DFT results

La3Bi5Sc7IrO24 [P1] by DFT (r2SCAN) => magnetic moment 0.00 μB per formula unit
UNi5Al2 [I4/mmm] by HISS (remark: another spin order may be lower) => magnetic moment 2.04 μB per formula unit
MnNiS4 [C2/m] by PBEsol+SOC (remark: other calculations of this phase find no net moment) => magnetic moment 2.59 μB per formula unit
AlSnN [P3m1] by r2SCAN+rVV10 => magnetic moment 0.00 μB per formula unit
Mn2FeNi2CoAl2 [P-4m2] by AM05 (remark: another spin order may be lower) => magnetic moment 8.88 μB per formula unit
MnPt5 [C2/m] by DFT (r2SCAN) => magnetic moment 0.00 μB per formula unit
MnV2S4 [Fdd2] by r2SCAN+rVV10 => magnetic moment 0.09 μB per formula unit
KCuCr2S4 [C2] by DFT (r2SCAN) (remark: the magnetic order is undecided) => magnetic moment 6.0 μB per formula unit
TaFe6Si6 [Cmmm] by TPSS (remark: doubtful) => magnetic moment 0.00 μB per formula unit
CaTiTaVCo2RuSb4 [R3m] by DFT (r2SCAN) => magnetic moment 0.00 μB per formula unit
Na5In2Ga3O10 [P-1] by r2SCAN+rVV10 => magnetic moment 0.00 μB per formula unit
Sr2ZnTeO6 [C2/m] by r2SCAN+rVV10 => magnetic moment 0.00 μB per formula unit
HfSi2 (hafnium disilicide) [Fddd] by DFT (r2SCAN) => magnetic moment 0.00 μB per formula unit
half-Heusler ZrNiSn [F-43m] by r2SCAN+rVV10 => magnetic moment 0.00 μB per formula unit
Ba2CrFeO5 [Cc] by PBE+U => magnetic moment 0.00 μB per formula unit
Pd10CdNi [C2/m] by DFT (r2SCAN) (remark: another spin order may be lower) => magnetic moment 3.59 μB per formula unit
KBaSb [P63/mmc] by optB86b-vdW => magnetic moment 0.00 μB per formula unit
NaTaWO6 [Cc] by hybrid DFT (HSE06) => magnetic moment 0.00 μB per formula unit
NbRhGe [F-43m] by r2SCAN+rVV10 => magnetic moment 0.00 μB per formula unit
MnPtTe2 [P-3m1] by LDA (VWN) => magnetic moment 0.00 μB per formula unit
satterlyite (Fe2(PO4)(OH)) by r2SCAN+U => magnetic moment 0.00 μB per formula unit
FeV2Si2 [P4/mbm] by r2SCAN+rVV10 (remark: other calculations of this phase find no net moment) => magnetic moment 2.77 μB per formula unit
BiFeB2O6 [R-3] by r2SCAN-L (remark: not the ground state) => magnetic moment 5.0 μB per formula unit
Mg7Ta6O15 [Pm-3n] by DFT (r2SCAN) => magnetic moment 0.00 μB per formula unit